TiWP2 (P-3m1, No. 164)
functional: HISS
cell volume (4 atoms): 57.06 Å³
volume per atom: 14.26 Å³

GaAl2InPAs3 (Pm, No. 6)
functional: DFT (LDA)
cell volume: 184.1 Å³
number of formula units Z: 1

Ni2GeSi (P2_1/m, No. 11)
functional: SevenNet-l3i5 (machine-learned potential)
cell volume: 102.9 Å³
number of formula units Z: 2
volume per atom: 12.86 Å³

C11b NbSi2 (I4/mmm)
functional: DFT (PBE)
cell volume: 89.04 Å³
number of atoms in the cell: 6

TlCd2O2(BO3) (C2/m, No. 12)
functional: DFT (r2SCAN)
cell volume: 925.2 Å³
number of formula units Z: 8
volume per atom: 12.85 Å³

Ir2GeSi (P4/nmm, No. 129)
functional: DFT (LDA)
cell volume: 113.9 Å³
number of atoms in the cell: 8

IrP2O6 (C2/c, No. 15)
functional: r²SCAN+rVV10
cell volume (Z = 8): 899.3 Å³

Ac4P3S (Cmmm, No. 65)
functional: r²SCAN+rVV10
cell volume (Z = 2): 485.1 Å³